Crystal	Space group	Method	max. EO coefficient r_ij [pm/V]	Maximum electro-optic figure of merit n³r [pm/V]	max. EO figure of merit n³r/ε_r (ε_r parallel to the field) [pm/V]
HgIn4P4S	R3m, #160	r2SCAN and r2SCAN+rVV10	7.30	212	14.2